DFT results

1. K8Sb2Te (Immm): r2SCAN+rVV10 electron DOS mass mde 0.21 m_e, Nc at 300 K 2.3e+18 cm^-3, spacing of the two lowest CBs 0.90 eV, hole effective mass mp* 3.2 m_e, hole density-of-states effective mass 5.3 m_e, valence band effective density of states Nv at 300 K 3.1e+20 cm^-3
2. Rb4BrCl3 (Cmmm): r2SCAN+rVV10 electron DOS mass mde 0.41 m_e, Nc at 300 K 6.7e+18 cm^-3, spacing of the two lowest CBs 0.97 eV, hole effective mass mp* 5.0 m_e, hole density-of-states effective mass 6.0 m_e, valence band effective density of states Nv at 300 K 3.7e+20 cm^-3
3. SrCa2(TeO3)3 (P21): DFT-r2SCAN electron DOS mass mde 3.6 m_e, Nc at 300 K 1.7e+20 cm^-3, spacing of the two lowest CBs 0.14 eV, hole effective mass mp* 4.9 m_e, hole density-of-states effective mass 3.9 m_e, valence band effective density of states Nv at 300 K 1.9e+20 cm^-3
4. Tl2Rh2NpS6 (C2/m): DFT-r2SCAN electron DOS mass mde 0.98 m_e, Nc at 300 K 2.4e+19 cm^-3, energy distance to the next-lowest conduction band with the same spin orientation 0.44 eV, hole effective mass mp* 2.0 m_e, hole density-of-states effective mass 1.9 m_e, valence band effective density of states Nv at 300 K 6.7e+19 cm^-3
5. Sr5O(PO4)3 (P63/m): DFT-r2SCAN electron DOS mass mde 11 m_e, Nc at 300 K 9.3e+20 cm^-3, energy distance to the next-lowest conduction band with the same spin orientation 4.31 eV, hole effective mass mp* 14 m_e, hole density-of-states effective mass 14 m_e, valence band effective density of states Nv at 300 K 1.3e+21 cm^-3
6. Cs2TlPaF8 (I-4m2): DFT-r2SCAN electron DOS mass mde 46 m_e, Nc at 300 K 7.9e+21 cm^-3, spacing of the two lowest CBs 0.00 eV, hole effective mass mp* 4.4 m_e, hole density-of-states effective mass 6.8 m_e, valence band effective density of states Nv at 300 K 4.5e+20 cm^-3
7. CsKCd2F6 (P4/mmm): DFT-r2SCAN electron DOS mass mde 0.44 m_e, Nc at 300 K 7.4e+18 cm^-3, spacing of the two lowest CBs 2.15 eV, hole effective mass mp* 1.1 m_e, hole density-of-states effective mass 5.5 m_e, valence band effective density of states Nv at 300 K 3.2e+20 cm^-3
8. C6H4CrErNO6 (P212121): r2SCAN+rVV10 electron DOS mass mde 9.8 m_e, Nc at 300 K 7.7e+20 cm^-3, spacing of the two lowest CBs 0.00 eV, hole effective mass mp* 14 m_e, hole density-of-states effective mass 11 m_e, valence band effective density of states Nv at 300 K 9.1e+20 cm^-3